Computed values

When tetragonal CdPt4PdSb (cadmium platinum palladium antimonide) [No. 123] is calculated with PET-MAD-S 1.6 (machine-learned potential), the C44 is 59.37 GPa, the Hill-averaged Poisson ratio is 0.351, the isotropic aggregate V_P is 3.928 km s⁻¹, the isotropic aggregate V_S is 1.880 km s⁻¹ and the Debye temperature from elastic wave velocities is 242.9 K.
When orthorhombic BaScAgS2Se (110) [No. 63] (3.8 Å film) is calculated with MS-B86bl (remark: doubtful: it includes the strain energy of another functional's geometry), the surface energy per unit area is 0.49 J m-2.
We ran DFT-HSE06 on a Mg-for-Al substitution (Mg_Al) in amorphous zirconium-aluminum-oxygen (18.2 at.% Zr, 18.2 at.% Al and 63.6 at.% O) (mean over sites) (remark: this method missed its lab check; a learned potential made the glass) and found that its vertical transition level (0 → -1) relative to the valence band maximum is 2.73 eV and its vertical charge transition level below the CBM, charge 0 to -1 is 2.59 eV.
When CaCdF4 [Pmmn] (2 + 2 superlattice) is calculated with AK13, the CBM effective mass is 0.86 m₀.